## Ta4P4Te3Se [C2, no. 5]
HSE results
unit cell volume: 452.9 Å³
number of formula units Z: 2

## Ca3MgPa2N6 [C2/m, no. 12]
r²SCAN results
cell volume: 352.1 Å³
number of atoms in the cell: 24
volume per atom: 14.67 Å³

## SnSi3O8 [Cmmm]
GGA-PBEsol results
volume of the conventional unit cell (24 atoms): 213.2 Å³

## Pb2CuO3 [Immm]
MACE-MPA-0 (machine-learned potential) results
cell volume: 187.6 Å³
number of atoms in the cell: 12